DFT results

According to DFT-r2SCAN, the (001) surface of CaZn2Ga (Pnma) has an adsorption energy of the undissociated N2 molecule with the r²SCAN meta-GGA of -0.28 eV.
According to DFT-r2SCAN, the (010) surface of SrCo2Ga5 (Immm) has an adsorption energy of the undissociated N2 molecule with the r²SCAN meta-GGA of -0.67 eV.
According to DFT-r2SCAN, the (10-11) surface of Co4AlGe3 (R3) has an adsorption energy of the undissociated N2 molecule with the r²SCAN meta-GGA of -0.95 eV.